First-principles data

O8Se3Te (Ama2) (ε_[010] = -2%, uniaxial) was studied in r²SCAN+rVV10+SOC, where its strain energy per atom equals 0.571 meV per atom and its tension-positive uniaxial stress equals -0.629 GPa.